According to r²SCAN+rVV10, C16H15N3O2S (space group P-1) has a formation energy from the elements of -0.1 eV per atom.
At the DFT (r2SCAN) level, ZrSnGe (space group Immm) shows a formation energy from the elements of -0.5 eV per atom.
At the DFT (r2SCAN) level, Mn3CuAl4 (space group P4/mmm) shows a formation energy from the elements of -0.3 eV per atom.
According to DFT (r2SCAN), CaIrGaSn (space group Cmc21) has a formation energy from the elements of -0.6 eV per atom.
According to DFT (r2SCAN), Li2Mg3Ti6O16 (space group P2_1) has a formation energy from the elements of -3.2 eV per atom.
At the DFT (r2SCAN) level, KLuCr2O8 (space group P-3m1) shows a formation energy from the elements of -2.4 eV per atom.
At the r²SCAN+rVV10 level, CsIn3F6 (space group Fm-3m) shows a formation energy from the elements of -2.3 eV per atom.
According to DFT (r2SCAN), ZrHfSi (space group I4/mmm) has a formation energy from the elements of -0.7 eV per atom.
At the r²SCAN+rVV10 level, Sr3Y2Sb4 (space group Pmc2_1) shows a formation energy from the elements of -1.3 eV per atom.